DFT results

## monoclinic Ta₂Ru₂SiGe [#6]
GGA-PBEsol results
unit-cell volume: 89.16 Å³
number of formula units Z: 1

## cubic Nb₃WO₈ [#221]
r2SCAN-L results
unit-cell volume: 122.8 Å³
number of formula units Z: 1
volume per atom: 10.23 Å³

## MgTiO3 [C2/m]
GGA-PBEsol results
unit-cell volume: 208.2 Å³
number of formula units Z: 4

## ferroselite (iron diselenide)
GGA-PBE results
remark: doubtful
unit-cell volume (6 atoms): 99.98 Å³

## trigonal Mg₃CuZn₅ [#164]
r2SCAN meta-GGA results
unit-cell volume: 280.6 Å³
number of atoms in the cell: 18

## cubic Nb₆BiSb [#200]
PW91 results
unit-cell volume (Z = 1): 151.6 Å³

## orthorhombic Mn₃B₄ [#71]
LAK results
unit-cell volume (14 atoms): 119.0 Å³

## Hf2S3Te [C2/m]
HSE06+D3 results
unit-cell volume: 595.1 Å³
number of atoms in the cell: 24
volume per atom: 24.80 Å³